Formula & System & Theory & Remark & Result \\
\hline
a-TiO₂ & chlorine interstitial defect (Clᵢ), mean over sites & HSE06 & this method missed its lab check; a learned potential made the glass; only 3 of 6 sites gave a value & vertical (Franck–Condon) -1 → 0 transition level above the VBM 0.38 eV; vertical charge transition level below the CBM, charge -1 to 0 3.85 eV \\
amorphous Al2O3 & interstitial Au, mean over sites & HSE06 & this method missed its lab check; a learned potential made the glass & vertical (Franck–Condon) +3 → +2 transition level above the VBM 2.71 eV; vertical charge transition level below the CBM, charge +3 to +2 2.75 eV; vertical (Franck–Condon) +2 → +1 transition level above the VBM 3.10 eV; vertical charge transition level below the CBM, charge +2 to +1 2.36 eV; vertical (Franck–Condon) 0 → +1 transition level above the VBM 1.61 eV; vertical charge transition level below the CBM, charge 0 to +1 3.85 eV \\
a-HfSiO₄ & sulfur incorporated on the oxygen site (SO), mean over sites & HSE06 & this method missed its lab check; a learned potential made the glass & vertical (Franck–Condon) +1 → 0 transition level above the VBM 2.99 eV; vertical charge transition level below the CBM, charge +1 to 0 2.95 eV; vertical (Franck–Condon) 0 → +1 transition level above the VBM 0.06 eV; vertical charge transition level below the CBM, charge 0 to +1 5.90 eV; vertical (Franck–Condon) -1 → 0 transition level above the VBM 4.04 eV; vertical charge transition level below the CBM, charge -1 to 0 1.94 eV \\
a-InGaZnO₄ & oxygen self-interstitial (Oᵢ), mean over sites & HSE06 & this method missed its lab check; a learned potential made the glass; often inside a band & vertical (Franck–Condon) +1 → 0 transition level above the VBM 3.09 eV; vertical charge transition level below the CBM, charge +1 to 0 -0.40 eV; vertical (Franck–Condon) -1 → -2 transition level above the VBM 3.25 eV; vertical charge transition level below the CBM, charge -1 to -2 -0.56 eV \\
a-La₂O₃ & carbon interstitial defect (Cᵢ), mean over sites & HSE06 & this method missed its lab check; a learned potential made the glass & vertical (Franck–Condon) -1 → -2 transition level above the VBM 4.41 eV; vertical charge transition level below the CBM, charge -1 to -2 0.38 eV; vertical (Franck–Condon) -2 → -1 transition level above the VBM 2.40 eV; vertical charge transition level below the CBM, charge -2 to -1 2.39 eV; vertical (Franck–Condon) -3 → -2 transition level above the VBM 2.20 eV; vertical charge transition level below the CBM, charge -3 to -2 2.59 eV \\
a-HfO₂ & tungsten incorporated on the hafnium site (WHf), mean over sites & HSE06 & this method missed its lab check; a learned potential made the glass & vertical (Franck–Condon) 0 → +1 transition level above the VBM 2.51 eV; vertical charge transition level below the CBM, charge 0 to +1 3.11 eV; vertical (Franck–Condon) -1 → 0 transition level above the VBM 3.13 eV; vertical charge transition level below the CBM, charge -1 to 0 2.49 eV \\
amorphous MgAl2O4 & interstitial N, mean over sites & HSE06 & this method missed its lab check; a learned potential made the glass & vertical (Franck–Condon) +1 → 0 transition level above the VBM 4.50 eV; vertical charge transition level below the CBM, charge +1 to 0 0.64 eV; vertical (Franck–Condon) 0 → +1 transition level above the VBM 0.01 eV; vertical charge transition level below the CBM, charge 0 to +1 5.14 eV; vertical (Franck–Condon) -1 → 0 transition level above the VBM 0.39 eV; vertical charge transition level below the CBM, charge -1 to 0 4.82 eV \\